Simulation summary

Compound  Symmetry  System  Functional  Work function [eV]
NiRh3Ga2  P-3m1  (11-20) surface, ending in NiRh3Ga2 over NiRh3Ga2  r²SCAN  4.8